Simulation summary

## InAl3P4 (space group P-4m2)
DFT (PBEsol) results
lowest optical phonon at the zone centre (negative if imaginary): 75.95 cm⁻¹
mean linear thermal expansion coefficient at 300 K: 3.305 10⁻⁶/K
mean Grüneisen parameter at 300 K: 0.496
heat capacity at constant pressure at 300 K: 169.68 J/(mol K)
entropy at 298.15 K: 191.76 J/(mol K)

## AcB2C2 (space group P4/mbm)
r2SCAN, quasi-harmonic to first order, at constant pressure results
heat capacity at constant pressure at 300 K by r2SCAN: 73.5 J/(mol K)

## Cr(SO4)F (space group C2/c)
a learned potential, harmonic, at constant volume, on a structure that the potential relaxed and DFT didn't results
harmonic heat capacity at 298 K by a learned potential: 112.0 J/(mol K)

## B2 NiGa (space group Pm3̄m)
PBEsol, harmonic, at constant volume results
harmonic heat capacity at 298 K by PBEsol: 47.4 J/(mol K)

## NaScS2 (space group R-3m)
PET-OMAD-S (machine-learned potential) results
mean linear thermal expansion coefficient at 300 K: 17.13 10⁻⁶/K
mean Grüneisen parameter at 300 K: 1.383
heat capacity at constant pressure at 300 K: 93.48 J/(mol K)
entropy at 298.15 K: 111.88 J/(mol K)

## Dy₂Si₂As (space group P6₃/mmc)
PET-OMat, quasi-harmonic to first order, at constant pressure (on a structure that the potential relaxed and DFT didn't) results
heat capacity at constant pressure at 300 K by a learned potential: 118.5 J/(mol K)

## ordered GaP₀.₅Sb₀.₅ (space group I4̄2d)
DFT (PBEsol) results
lowest optical phonon at the zone centre (negative if imaginary): 66.64 cm⁻¹
mean linear thermal expansion coefficient at 300 K: 5.368 10⁻⁶/K
mean Grüneisen parameter at 300 K: 0.669
heat capacity at constant pressure at 300 K: 45.94 J/(mol K)
entropy at 298.15 K: 65.46 J/(mol K)

## U₂MoB₆ (space group Pbam)
PBEsol, quasi-harmonic to first order, at constant pressure, with the electrons' part, if any results
heat capacity at constant pressure at 300 K by PBEsol: 155.7 J/(mol K)